DFT results

formula	space group	theory	remark	highest Γ-point phonon frequency [cm-1]
Cd4ZnSeTe4	I-4m2	HISS	without LO-TO splitting	189